Computed values

We ran r2SCAN+rVV10 on a film of hexagonal MoSe2(0001) on tetragonal ScPO4(100) and found that its interface separation energy is 0.341 J/m², its closest atomic contact across the interface is 3.08 Å and its potential step due to the interface dipole is -0.134 eV.
We ran PET-OMAD-S (machine-learned potential) on Cu2AlBSe4 (I-4) and found that its C44 is 46.37 GPa, its Voigt-Reuss-Hill Poisson ratio ν_VRH is 0.318, its isotropic aggregate V_P is 4.887 km s⁻¹, its aggregate shear-wave velocity V_S is 2.523 km s⁻¹ and its θ_D from elastic constants is 315.9 K.
When zinc-site aluminum (Al_Zn) in ilmenite-type zinc metastannate is calculated with r2SCAN with HSE06 band edges (remark: further charges may be stable), the (+1/0) defect level above the top of the valence band is 3.34 eV and the (+1/0) defect level below the bottom of the conduction band is 0.02 eV.
We ran r2SCAN meta-GGA on trigonal Li2CeF6 (P-31m, No. 162) and found that its fluorine electric field gradient (V_zz) is 3.57 ×10²¹ V/m² and its EFG asymmetry parameter η at the F site is 0.36.
We ran r2SCAN meta-GGA on trigonal TiTa3Ge2C2 (P3m1, No. 156) and found that its titanium electric field gradient (V_zz) is 0.98 ×10²¹ V/m², its EFG asymmetry parameter η at the Ti site is 0.00, its magnitude of C_Q(Ti) is 5.84 MHz and its maximum titanium nuclear quadrupole resonance (NQR) frequency is 1.25 MHz.
When CuMg5Cl12 (C2/m) is calculated with r2SCAN+rVV10 shifted to the HSE06 gap, the n_∞ is 1.71, the ion-clamped dielectric constant is 2.91, the refractive index n (λ = 589 nm) is 1.73, the Δn (long-wavelength limit) is 0.072, the birefringence Δn at 589 nm is 0.088 and the ν_d is 31.
When hexagonal Zr6PdGe2 (P-62m, No. 189) is calculated with r2SCAN meta-GGA, the reflectance at 450 nm is 51 %, the reflectance at 550 nm is 56 %, the reflectance at 633 nm is 56 % and the reflectance at 650 nm is 58 %.
When tetragonal ScZrCo2 (P4/mmm, No. 123) is calculated with r2SCAN meta-GGA, the L* is 74, the color coordinate a* is 0.00, the CIE b* is -4 and the CIE 1976 a,b chroma is 4.
When monoclinic Ca2Pt2AlSn3 (Cm, No. 8) is calculated with r2SCAN meta-GGA, the density of electronic states at ε_F is 0.28 per eV per atom.
We ran r2SCAN+SOC on n-type carriers in monoclinic TlVO2(SO4)·3H2O (P21, No. 4) (remark: The electrons are so heavy that they may hop rather than move in bands, which the calculation assumes) and found that its largest ratio of power factor to scattering time at 300 K is 12 ×10¹⁰ W/(m K² s), its largest ratio of power factor to scattering time at 600 K is 15 ×10¹⁰ W/(m K² s) and its largest ratio of power factor to scattering time at 900 K is 14 ×10¹⁰ W/(m K² s).
We ran r2SCAN meta-GGA on tetragonal ScCoGa5 (P4/mmm, No. 123) and found that its abs. cross section per particle volume (small sphere in water, 400–700 nm) is 9.3 μm²/μm³ and its abs. cross section per particle volume (small sphere in water, 700–1350 nm) is 5.3 μm²/μm³.
When InGa6P4Sb3 (Cm) (+1% uniaxial strain along [010]) is calculated with DFT (PBEsol), the absorption edge at α = 10 μm⁻¹ is 1.633 eV, the reflectance R at λ = 589 nm is 43.98 %, the refractive index n (λ = 589 nm) is 4.532, the imaginary part of the refractive index at 589 nm is 1.324, the refractive index n (λ = 193 nm) is 0.879 and the imaginary part of the refractive index at 193 nm is 2.468.
When tetragonal In2Au4SbP (I4/mmm, No. 139) is calculated with WC (remark: doubtful), the density of states N(E) averaged over approximately E_F ± 0.2 eV is 0.459 states/eV per atom.
When tetragonal BaYF5 (P4/mmm, No. 123) ((001) biaxial strain, ε = -1.5%) is calculated with DFT (PBEsol), the lowest zone-center optical phonon frequency (negative if imaginary) is 89.89 cm-1, the average ε_∞ is 2.745, the direction-averaged n(0) is 1.657 and the extraordinary minus ordinary refractive index is -0.023.
We ran HSE06 hybrid DFT on monoclinic BaP3 (C2/m, No. 12) and found that its calculated band gap E_g is 0.95 eV.
When tetragonal Ag6TaVSe8 (P-4m2, No. 115) is calculated with HSE06 hybrid DFT, the ion-clamped dielectric constant is 5.18, the index of refraction is 2.28, the birefringence magnitude is 0.002, the below-gap reflectance is 0.152 and the electronic polarizability is 63.6 Å³ per formula unit.